DFT results

HSE06 run on InSe3Si (C2/m), substitutional fluorine impurity at the selenium site, Wyckoff position 4i (0.31, 0, 0.39) finished: charge-state transition level (0/+1) referenced to the VBM = 1.23 eV, donor ionization energy (0/+1) = 0.02 eV
r2SCAN and r2SCAN+rVV10 run on BiS2Sc (P1) finished: low-frequency dielectric constant = 21.0
r2SCAN+rVV10 run on Ca6Se8Y (Fm-3m) finished: stiffness matrix element C11 = 101 GPa, stiffness matrix element C12 = 18.8 GPa, stiffness matrix element C44 = 16.2 GPa
PET-MAD-S 1.6 (machine-learned potential) run on Ag4GeSe8TiZn2 (C2) finished: Hill shear modulus = 13.56 GPa, VRH Young's modulus = 37.43 GPa, max. Γ phonon freq. (computed cell) = 315.8 cm^-1, enthalpy of mixing ΔH_mix from the I-4 end members Ag2ZnGeSe4 and Ag2ZnTiSe4 = -1.034 meV/atom, ν (Hill average) = 0.380, longitudinal sound speed in the polycrystalline material = 3.576 km/s
r2SCAN run on CCo6Pa2 (Fm-3m) finished: calculated band gap = 0.00 eV
r2SCAN run on CoFe3Ti4 (Pmmm) finished: μ_Co = 1.26 μ_B
r2SCAN run on InPd6Sr12 (Im-3) finished: mean Bader effective charge QB of Sr = 1.14 e, mean Bader effective charge QB of Pd = -1.69 e, mean Bader effective charge QB of In = -2.50 e
r2SCAN run on HfIrMgPt (F-43m) finished: dNN(Hf–Ir) = 2.78 Å, dNN(Mg–Ir) = 2.78 Å, dNN(Mg–Pt) = 2.78 Å